DFT results

DFT-HSE06 run on Sr2PO3N (space group Pnma) finished: calculated Eg = 5.25 eV
DFT-HSE06 run on As1 Co1 O4 (space group C2/m, #12) finished: calculated Eg = 4.22 eV